Computed values

[PBEsol] tetragonal In1 Mg1 (space group P4/mmm): net magnetization = 0.00 Bohr magnetons per atom
[HSEsol] hexagonal Ac1 Cs1 S2 (space group P6_3/mmc): theoretical smallest direct gap = 3.608 eV
[LDA] Ni2 Sn1 Te2, 2D form, double layer, interlayer rotation 180°, Te–Te eclipsed across the interface: average DOS within approximately ±0.2 eV of the Fermi level = 0.639 states/eV per atom, bilayer E_bind per unit area = 0.255 J/m^2
[PBEsol + spin-orbit coupling] hexagonal Ag1 Sn1 Y1 (space group P6_3mc): ωp = 2.0 eV, ⟨v_F²⟩^(1/2) = 0.50 ×10⁶ m/s, D(EF) including both spins = 0.15 per eV per atom, dimensionless electron–phonon coupling (EPC) strength λ = 0.09, electron-phonon coupling parameter for transport = 0.10, phonon energy at which the cumulative transport electron-phonon coupling reaches half its total = 13 meV
[Meep, on r²SCAN+rVV10 with the gap of HSE06] SnGeS3 (space group P21/c): metalens zone efficiency at 532 nm = 78.8 %
[r²SCAN with HSE06 band edges] CdZn4O5 (space group I-4m2), Al on Zn's site, site 4e at 0 0 0.39, in the growth that favours it most (remark: further charges may be stable): defect formation enthalpy with the Fermi energy at midgap = -1.05 eV
[r²SCAN with HSE06 band edges] monoclinic C1 Cl2 N2 Sr2 (space group C2/m), point defect H_i: (+/−) level relative to the valence band maximum = 3.07 eV, (+/−) level's depth below the conduction band minimum = 2.39 eV
[r²SCAN+rVV10] monoclinic C1 La1 (space group C2/m): average QTAIM charge of La = 1.19 e, average QTAIM charge of C = -1.19 e
[r²SCAN + spin-orbit coupling] monoclinic In2 S5 (space group Cc), positive charge carriers (holes): Seebeck coefficient at 300 K and a carrier concentration of 1e+18 cm⁻³ = 658 μV K⁻¹, Seebeck coefficient at 300 K and a carrier concentration of 1e+19 cm⁻³ = 460 μV K⁻¹, Seebeck coefficient at 300 K and a carrier concentration of 1e+20 cm⁻³ = 265 μV K⁻¹, Seebeck coefficient at 300 K and a carrier concentration of 1e+21 cm⁻³ = 84 μV K⁻¹
[r2SCAN] tetragonal Al4 Ca2 Mg1 Zn3 (space group P-4m2): unscreened Drude plasma frequency ħω_p = 5.50 eV, lowest principal unscreened plasma frequency = 3.61 eV, position of the lowest plasmon resonance = 12.77 eV, −Re(ε)/Im(ε) at a wavelength of 633 nm = 0.14, solar absorptance at zero transmittance = 37 %, daylight transmittance of a 10 nm film = 20 %
[HSE12s] Pt2NiCu5 (space group P-4m2) (remark: doubtful: the cells may be in different spin or electronic states, so their differences needn't come from the stated change): average DOS within approximately ±0.4 eV of the Fermi level = 0.323 states/eV per atom
[r2SCAN] amorphous (SnO2)0.702(ZnO)0.16(Ga2O3)0.064(GeO2)0.074 (remark: a learned potential made the glass): static dielectric constant ε0 = 13.633
[EAM (force field)] cubic Al1 Cu1 Ni1 Zr1 (space group F-43m), biaxially strained by +1.5% in the (001) plane, cell otherwise fixed: minimum optical phonon frequency ω_min at the Γ point (imaginary modes negative) = 151.4 1/cm
[PBEsol] Hf4TaN4 (space group I4/m), (001) surface, 6.8 Å film: work function Φ = 3.12 eV
[r2SCAN] monoclinic Bi1 Ga1 Na1 (space group C2/m), +2.4% shear, axes [100] and [010] (remark: doubtful: the cell may not be fully relaxed): shear stress = 0.170 GPa
[r²SCAN+rVV10] rhombohedral Ni1 Se1 (space group R-3m): Ni 3d electron count per atom (filled states) = 8.8, EF-referenced center of mass of the occupied Ni 3d partial DOS = -2.18 eV, Se 4p electron count per atom (filled states) = 4.4, EF-referenced center of mass of the occupied Se 4p partial DOS = -4.26 eV